Simulation summary

* scandium rhodium germanide ScRh<sub>2</sub>Ge<sub>2</sub> (#139): r2SCAN net moment m per formula unit 0.00 μ_B
* cobalt silver tin germanide CoAgSnGe<sub>2</sub> (#113): r2SCAN net moment m per formula unit 0.00 μ_B
* Li6NiN3 (Cmcm): r2SCAN net moment m per formula unit 0.00 μ_B
* ErPtBi (F-43m): rVV10+U (remark: another spin order may be lower) net moment m per formula unit 3.02 μ_B
* IrInCs<sub>2</sub>Te<sub>2</sub>Se<sub>2</sub> (#166): r2SCAN net moment m per formula unit 0.00 μ_B
* HoPd5As (P4/mmm): r2SCAN (remark: 4f moments left out) net moment m per formula unit 0.00 μ_B
* HgIBr (#4): r2SCAN+D4 net moment m per formula unit 0.00 μ_B
* Cs6AcSc(AsO4)4 (C2/m): r2SCAN net moment m per formula unit 0.00 μ_B
* MnSb2FeO6 (R3): PBE (remark: another spin order may be lower) net moment m per formula unit 1.0 μ_B
* Co8Fe3Ru3Ni2 (Fmm2): SOGGA (remark: another spin order may be lower) net moment m per formula unit 13.78 μ_B
* Na2LiAlH6 (Fm-3m): r2SCAN net moment m per formula unit 0.00 μ_B
* Ba<sub>2</sub>GeS<sub>4</sub> (#62): r2SCAN net moment m per formula unit 0.00 μ_B
* gadolinium platinum antimonide Gd<sub>5</sub>Pt<sub>2</sub>Sb (#140): r2SCAN net moment m per formula unit 38.73 μ_B
* BaMg<sub>12</sub> intermetallic (#139): r2SCAN+rVV10 net moment m per formula unit 0.00 μ_B
* scandium manganese copper silicide Sc<sub>2</sub>MnCuSi<sub>4</sub> (#38): MS-B86bl (remark: another spin order may be lower) net moment m per formula unit 1.88 μ_B
* C54 TiSi<sub>2</sub>: r2SCAN net moment m per formula unit 0.00 μ_B
* cadmium cobalt oxide CdCoO<sub>2</sub> (#123): r2SCAN (remark: another spin order may be lower) net moment m per formula unit 3.00 μ_B
* Ge<sub>2</sub>B<sub>2</sub>As<sub>4</sub>O<sub>13</sub> (#32): HSE06 net moment m per formula unit 0.00 μ_B
* Nb2W3Co4 (P-3m1): HSE12s (remark: another spin order may be lower) net moment m per formula unit 8.50 μ_B
* Ga<sub>2</sub>ZnSiS<sub>6</sub> (#193): r2SCAN+rVV10 net moment m per formula unit 0.00 μ_B
* L10-ordered GaMn: r2SCAN net moment m per formula unit 0.00 μ_B
* ScMnSn intermetallic (#62): PBEsol net moment m per formula unit 0.00 μ_B
* aluminum hafnium nitride AlHf<sub>3</sub>N<sub>5</sub> (#194): r2SCAN net moment m per formula unit 0.00 μ_B
* sodium copper oxide NaCuO<sub>2</sub> (#12): HSE06 net moment m per formula unit 0.00 μ_B
* LaThI (P63mc): r2SCAN+rVV10 net moment m per formula unit 0.00 μ_B
* orthorhombic CeCu2Al5 (Immm): r2SCAN (remark: the magnetic order is undecided) net moment m per formula unit 0.99 μ_B
* cubic Eu3AsBr3 (Pm-3m): r2SCAN+rVV10 net moment m per formula unit 21.0 μ_B
* trigonal Re4SSeTe6 (P3m1): PBEsol (remark: doubtful; another spin order may be lower) net moment m per formula unit 1.74 μ_B
* americium telluride AmTe (#225): r2SCAN net moment m per formula unit 7.0 μ_B
* Pt<sub>10</sub>NiPd intermetallic (#8): r2SCAN (remark: another spin order may be lower) net moment m per formula unit 3.12 μ_B
* AsFeNi2O6 (R3): PBE (remark: other calculations of this phase find no net moment) net moment m per formula unit 5.0 μ_B
* HfGeAs2 (Cmcm): r2SCAN+rVV10 net moment m per formula unit 0.00 μ_B